Within PBEsol+DMFT at 600 K with a fixed double counting, Ti3AlC2 (P63/mmc) is found to have a spectral weight on magnetic ions normalised to the total at the poorer edge of the DMFT energy gap, assigned 0 if there is no gap or a broad band sets it of 0.00 % and an electronic heat capacity coefficient by DMFT of 4.62 mJ/(mol K²). When it is measured, the Sommerfeld coefficient is 4.5 mJ/(mol K²) (MAX phase, low-temperature heat capacity).